Simulation summary

Pt2Ge3Si [Aem2] by MS-B86bl => density of states within about 0.4 eV of the Fermi level 0.287 states/eV per atom